DFT results

At the PET-OMAD-S (machine-learned potential) level, Cu8 Ti1 (I4/mmm) shows a cell volume V of 213.8 Å³, a number of formula units Z of 2 and a volume per atom of 11.88 Å³.